Task: estimate the DFT-PBE result for Pb2SnS4 (Ama2).
Answer: cell volume V 774.4 Å³ and number of formula units Z 4